First-principles data

When BaSrCu2Se2F2 (P4mm) is calculated with r2SCAN+SOC, the undoped conductivity over relaxation time (a, 900 K) is 0.00018 ×10¹⁸ per Ω m s and the undoped conductivity over relaxation time (c, 900 K) is 5.5e-05 ×10¹⁸ per Ω m s.

We ran DFT-r2SCAN on Sc<sub>3</sub>Hf<sub>3</sub>FeBi<sub>2</sub> (P-62m, hexagonal) and found that its electrons per atom (filled shells, Bi 6s) is 1.6, its band centre from the Fermi level (filled shells, Bi 6s) is -11.62 eV, its electrons per atom (filled shells, Bi 6p) is 3.9 and its band centre from the Fermi level (filled shells, Bi 6p) is -3.24 eV.